{"compound": "ottemannite Sn₂S₃", "method": "TASK", "theoretical excess of the least direct gap over the band gap in TASK [eV]": 0.12}
{"compound": "SrAg₂SiS₄", "space_group": "I222", "method": "TASK", "theoretical excess of the least direct gap over the band gap in TASK [eV]": 0.34}